Calculations on Tl2UF7 (space group C2/c) with r²SCAN+U yield a net moment per formula unit of 0.00 μB. With r²SCAN+rVV10, we obtain for Cs$_{2}$Pt$_{2}$Cd (space group R$\bar{3}$m) a net moment per formula unit of 0.00 μB. Calculations on TiAu2 (space group I4/mmm) with LDA yield a net moment per formula unit of 0.00 μB. Calculations on ScI$_{2}$Cl (space group Immm) with r²SCAN+rVV10 yield a net moment per formula unit of 0.00 μB.